First-principles data

Compound & Symmetry & System & Theory & Remark & Result \\
\hline
zinc-blende GaAs & F-43m & Cu on Ga's site next to Ga on As's site & DFT-HSE06 & Cu_Ga–Ga_As(+2) can rearrange into a lower defect; Cu_Ga–Ga_As can rearrange into a lower defect & pair binding energy for Fermi energy at the valence band edge (positive = bound) 2.27 eV \\
monoclinic gallia & - & complex formed by substitutional Ca on the Ga site and substitutional Ti on the Ga site & DFT-HSE06 & - & pair binding energy for Fermi level at the host's own trapped hole's level (positive = bound) 0.21 eV; pair binding energy for Fermi energy at mid-gap (positive = bound) 0.70 eV; pair binding energy for Fermi energy at the conduction band edge (positive = bound) 0.04 eV; pair binding energy for neutral defects (positive = bound) 3.46 eV \\
diamond-cubic Ge & Fd-3m & Bi on Ge's site next to In on Ge's site & DFT-HSE06 & - & pair binding energy for Fermi energy at the valence band edge (positive = bound) 0.41 eV; pair binding energy for Fermi energy at mid-gap (positive = bound) 0.41 eV; pair binding energy for Fermi energy at the conduction band edge (positive = bound) 0.41 eV; pair binding energy for neutral defects (positive = bound) 1.16 eV \\
alpha-quartz germanium oxide & - & complex formed by substitutional N on the O site and an O vacancy & DFT-r2SCAN & N_O–v_O(+2) has rearranged away from the named sites; a lower state of N_O–v_O(+2) may be missing & pair binding energy for ($\mathrm{N_{O}}$-$\mathrm{V_{O}}$) (q = +2) formed from $\mathrm{N_{O}}$ (q = 0) + $\mathrm{V_{O}}$ (q = +2) (positive = bound) 0.57 eV \\
tetragonal rutile stannic oxide & - & complex formed by substitutional Al on the Sn site and substitutional Sb on the Sn site & DFT-HSE06 & - & pair binding energy for Fermi energy at the valence band edge (positive = bound) -0.16 eV; pair binding energy for Fermi energy at mid-gap (positive = bound) 0.42 eV; pair binding energy for Fermi energy at the conduction band edge (positive = bound) 0.42 eV; pair binding energy for neutral defects (positive = bound) 2.51 eV \\
monoclinic ZrO2 & P21/c & Mg on Zr's site next to Sc on Zr's site & PBE0 & - & pair binding energy for ($\mathrm{Mg_{Zr}}$-$\mathrm{Sc_{Zr}}$) (q = -1) formed from $\mathrm{Mg_{Zr}}$ (q = 0) + $\mathrm{Sc_{Zr}}$ (q = -1) (positive = bound) 0.25 eV; pair binding energy for ($\mathrm{Mg_{Zr}}$-$\mathrm{Sc_{Zr}}$) (q = -3) formed from $\mathrm{Mg_{Zr}}$ (q = -2) + $\mathrm{Sc_{Zr}}$ (q = -1) (positive = bound) -0.30 eV \\
gallium(III) nitride (GaN) & - & complex formed by substitutional Be on the Ga site and substitutional Si on the Ga site & DFT-r2SCAN & - & pair binding energy for ($\mathrm{Be_{Ga}}$-$\mathrm{Si_{Ga}}$) (q = 0) formed from $\mathrm{Be_{Ga}}$ (q = -1) + $\mathrm{Si_{Ga}}$ (q = +1) (positive = bound) 0.47 eV \\
wurtzite AlN & P63mc & Ge on Al's site next to a vacancy of N & DFT-r2SCAN & - & pair binding energy for ($\mathrm{Ge_{Al}}$-$\mathrm{V_{N}}$) (q = +3) formed from $\mathrm{Ge_{Al}}$ (q = +1) + $\mathrm{V_{N}}$ (q = +2) (positive = bound) -0.84 eV; pair binding energy for ($\mathrm{Ge_{Al}}$-$\mathrm{V_{N}}$) (q = +2) formed from $\mathrm{Ge_{Al}}$ (q = +1) + $\mathrm{V_{N}}$ (q = +1) (positive = bound) 0.09 eV; pair binding energy for ($\mathrm{Ge_{Al}}$-$\mathrm{V_{N}}$) (q = +1) formed from $\mathrm{Ge_{Al}}$ (q = +1) + $\mathrm{V_{N}}$ (q = 0) (positive = bound) 1.34 eV; pair binding energy for ($\mathrm{Ge_{Al}}$-$\mathrm{V_{N}}$) (q = 0) formed from $\mathrm{Ge_{Al}}$ (q = +1) + $\mathrm{V_{N}}$ (q = -1) (positive = bound) 2.73 eV; pair binding energy for ($\mathrm{Ge_{Al}}$-$\mathrm{V_{N}}$) (q = -2) formed from $\mathrm{Ge_{Al}}$ (q = -1) + $\mathrm{V_{N}}$ (q = -1) (positive = bound) 2.84 eV \\
zinc(II) oxide (ZnO) & - & complex formed by substitutional Ag on the Zn site and the H interstitial & DFT-r2SCAN & - & pair binding energy for ($\mathrm{Ag_{Zn}}$-$\mathrm{H_{i}}$) (q = +1) formed from $\mathrm{Ag_{Zn}}$ (q = 0) + $\mathrm{H_{i}}$ (q = +1) (positive = bound) 0.66 eV; pair binding energy for ($\mathrm{Ag_{Zn}}$-$\mathrm{H_{i}}$) (q = 0) formed from $\mathrm{Ag_{Zn}}$ (q = -1) + $\mathrm{H_{i}}$ (q = +1) (positive = bound) 1.18 eV \\
monoclinic hafnium dioxide & P2$_1$/c, monoclinic & complex formed by substitutional Al on the Hf site and substitutional Mg on the Hf site & DFT-r2SCAN & the host may rearrange around Al_Hf–Mg_Hf(0) & pair binding energy for ($\mathrm{Al_{Hf}}$-$\mathrm{Mg_{Hf}}$) (q = 0) formed from $\mathrm{Al_{Hf}}$ (q = 0) + $\mathrm{Mg_{Hf}}$ (q = 0) (positive = bound) 1.07 eV \\
4H-SiC & P63mc & C on Si's site next to interstitial O & DFT-HSE06 & C_Si–O_i can rearrange into a lower defect & pair binding energy for Fermi energy at mid-gap (positive = bound) 1.03 eV; pair binding energy for Fermi energy at the conduction band edge (positive = bound) -0.27 eV; pair binding energy for neutral defects (positive = bound) 1.03 eV \\
indium(III) phosphide (InP) & - & complex formed by substitutional N on the P site and the H interstitial & DFT-r2SCAN & - & pair binding energy for ($\mathrm{N_{P}}$-$\mathrm{H_{i}}$) (q = +1) formed from $\mathrm{N_{P}}$ (q = 0) + $\mathrm{H_{i}}$ (q = +1) (positive = bound) 1.11 eV \\
silicon (Si) & - & complex formed by a substitutional Al dopant and the Co interstitial & DFT-r2SCAN & - & pair binding energy for ($\mathrm{Al_{Si}}$-$\mathrm{Co_{i}}$) (q = 0) formed from $\mathrm{Al_{Si}}$ (q = -1) + $\mathrm{Co_{i}}$ (q = +1) (positive = bound) 0.66 eV \\
disilicon dinitride oxide (Si$_2$N$_2$O) & Cmc2$_1$, orthorhombic & complex formed by substitutional F on the O site and substitutional P on the Si site & DFT-HSE06 & some electrons of F_O–P_Si(-4) may be the host's own; F_O–P_Si(-4) may not be converged; some electrons of P_Si(-3) may be the host's own & pair binding energy for Fermi energy at the conduction band edge (positive = bound) 1.11 eV \\
IGZO (InGaZnO$_4$) & P2/m, monoclinic & complex formed by substitutional Al on the Zn site and substitutional Al on the Zn site, long-range-ordered alloy & DFT-r2SCAN & - & pair binding energy for ($\mathrm{Al_{Zn}}$-$\mathrm{Al_{Zn}}$) (q = +2) formed from $\mathrm{Al_{Zn}}$ (q = +1) + $\mathrm{Al_{Zn}}$ (q = +1) (positive = bound) -0.43 eV \\
cubic diamond (carbon) & - & P–vacancy pair & DFT-r2SCAN & - & pair binding energy for ($\mathrm{P_{C}}$-$\mathrm{V_{C}}$) (q = +1) formed from $\mathrm{P_{C}}$ (q = +1) + $\mathrm{V_{C}}$ (q = 0) (positive = bound) 3.88 eV; pair binding energy for ($\mathrm{P_{C}}$-$\mathrm{V_{C}}$) (q = 0) formed from $\mathrm{P_{C}}$ (q = +1) + $\mathrm{V_{C}}$ (q = -1) (positive = bound) 5.74 eV; pair binding energy for ($\mathrm{P_{C}}$-$\mathrm{V_{C}}$) (q = -1) formed from $\mathrm{P_{C}}$ (q = +1) + $\mathrm{V_{C}}$ (q = -2) (positive = bound) 9.29 eV \\
A-type lanthanum(III) oxide & - & complex formed by substitutional N on the O site and substitutional Sr on the La site & DFT-HSE06 & - & pair binding energy for Fermi energy at mid-gap (positive = bound) -0.23 eV; pair binding energy for Fermi energy at the conduction band edge (positive = bound) -0.23 eV \\
alpha-quartz silicon dioxide & - & complex formed by substitutional Al on the Si site and the Li interstitial & DFT-r2SCAN & some electrons of Al_Si–Li_i(-2) may be the host's own; the host may rearrange around Li_i(-1) & pair binding energy for ($\mathrm{Al_{Si}}$-$\mathrm{Li_{i}}$) (q = -2) formed from $\mathrm{Al_{Si}}$ (q = -1) + $\mathrm{Li_{i}}$ (q = -1) (positive = bound) -0.47 eV \\
zinc-blende SiGe & - & complex formed by substitutional Sb on the Si site and substitutional Sb on the Si site, long-range-ordered alloy & DFT-HSE06 & - & pair binding energy for ($\mathrm{Sb_{Si}}$-$\mathrm{Sb_{Si}}$) (q = +2) formed from $\mathrm{Sb_{Si}}$ (q = +1) + $\mathrm{Sb_{Si}}$ (q = +1) (positive = bound) -0.32 eV \\
cubic yttrium(III) oxide & Ia-3, cubic & complex formed by substitutional F on the O site and an O vacancy & DFT-r2SCAN & - & pair binding energy for ($\mathrm{F_{O}}$-$\mathrm{V_{O}}$) (q = +3) formed from $\mathrm{F_{O}}$ (q = +1) + $\mathrm{V_{O}}$ (q = +2) (positive = bound) -0.50 eV; pair binding energy for ($\mathrm{F_{O}}$-$\mathrm{V_{O}}$) (q = +2) formed from $\mathrm{F_{O}}$ (q = +1) + $\mathrm{V_{O}}$ (q = +1) (positive = bound) -0.25 eV; pair binding energy for ($\mathrm{F_{O}}$-$\mathrm{V_{O}}$) (q = +1) formed from $\mathrm{F_{O}}$ (q = +1) + $\mathrm{V_{O}}$ (q = 0) (positive = bound) 0.06 eV; pair binding energy for ($\mathrm{F_{O}}$-$\mathrm{V_{O}}$) (q = 0) formed from $\mathrm{F_{O}}$ (q = 0) + $\mathrm{V_{O}}$ (q = 0) (positive = bound) 0.18 eV; pair binding energy for ($\mathrm{F_{O}}$-$\mathrm{V_{O}}$) (q = -2) formed from $\mathrm{F_{O}}$ (q = -1) + $\mathrm{V_{O}}$ (q = -1) (positive = bound) -0.06 eV \\
HZO (HfZrO$_4$) & Pc, monoclinic & complex formed by the H interstitial and an O interstitial, long-range-ordered alloy & PBE0 & - & pair binding energy for ($\mathrm{H_{i}}$-$\mathrm{O_{i}}$) (q = +1) formed from $\mathrm{H_{i}}$ (q = +1) + $\mathrm{O_{i}}$ (q = 0) (positive = bound) 0.08 eV; pair binding energy for ($\mathrm{H_{i}}$-$\mathrm{O_{i}}$) (q = -1) formed from $\mathrm{H_{i}}$ (q = +1) + $\mathrm{O_{i}}$ (q = -2) (positive = bound) 0.76 eV; pair binding energy for ($\mathrm{H_{i}}$-$\mathrm{O_{i}}$) (q = -3) formed from $\mathrm{H_{i}}$ (q = -1) + $\mathrm{O_{i}}$ (q = -2) (positive = bound) 0.38 eV \\
α-aluminium oxide & R-3c, rhombohedral & complex formed by substitutional Ge on the Al site and substitutional N on the O site & DFT-HSE06 & some electrons of Ge_Al(-3) may be the host's own & pair binding energy for Fermi energy at the conduction band edge (positive = bound) -0.90 eV \\
bixbyite scandium(III) oxide & - & complex formed by substitutional F on the O site and a Sc vacancy & DFT-HSE06 & the host may rearrange around F_O–v_Sc(+2); the host may rearrange around v_Sc(+2); a lower state of v_Sc(+2) may be missing & pair binding energy for Fermi level at the host's own trapped hole's level (positive = bound) 0.11 eV \\
tungstenite (tungsten disulphide) & P6$_3$/mmc, hexagonal & complex formed by substitutional Ta on the W site and the H interstitial & DFT-HSE06 & - & pair binding energy for ($\mathrm{Ta_{W}}$-$\mathrm{H_{i}}$) (q = 0) formed from $\mathrm{Ta_{W}}$ (q = -1) + $\mathrm{H_{i}}$ (q = +1) (positive = bound) 0.81 eV \\
anatase titania & I4$_1$/amd, tetragonal & complex formed by substitutional Mg on the Ti site and an O vacancy & DFT-r2SCAN & Mg_Ti–v_O(+2) is lower with its parts further apart; the host may rearrange around Mg_Ti–v_O(+2) & pair binding energy for ($\mathrm{Mg_{Ti}}$-$\mathrm{V_{O}}$) (q = +2) formed from $\mathrm{Mg_{Ti}}$ (q = 0) + $\mathrm{V_{O}}$ (q = +2) (positive = bound) 0.32 eV \\
bixbyite In2O3 & Ia-3 & interstitial O next to interstitial O & DFT-HSE06 & - & pair binding energy for Fermi level at the host's own trapped hole's level (positive = bound) -1.14 eV; pair binding energy for Fermi energy at mid-gap (positive = bound) 0.20 eV; pair binding energy for Fermi energy at the conduction band edge (positive = bound) 0.06 eV; pair binding energy for neutral defects (positive = bound) 0.20 eV \\
magnesia (MgO) & - & complex formed by substitutional B on the Mg site and substitutional F on the O site & DFT-HSE06 & B_Mg–F_O can rearrange into a lower defect; some electrons of B_Mg(-2) may be the host's own & pair binding energy for ($\mathrm{B_{Mg}}$-$\mathrm{F_{O}}$) (q = -1) formed from $\mathrm{B_{Mg}}$ (q = -2) + $\mathrm{F_{O}}$ (q = +1) (positive = bound) 1.87 eV \\